| Formula | Symmetry | Case | Functional | Result |
|---|---|---|---|---|
| Nb8Cu2O21 | C2/m, #12 | - | r2SCAN meta-GGA | isochoric specific heat at 298 K 0.478 J/(g K) |
| MnI2F2 | Cmmm, #65 | - | HSE06 hybrid DFT | sizes of the largest moments within atomic spheres (Mn) 3.17 μB |
| Ti2SiC MAX phase | - | - | r2SCAN meta-GGA | density of states within about 0.2 eV of the Fermi level 0.379 states/eV per atom |
| AuPtMo | Cmmm, #65 | cell parameters taken from MoPdPt | r2SCAN+SOC | density of states within about 0.2 eV of the Fermi level 0.665 states/eV per atom |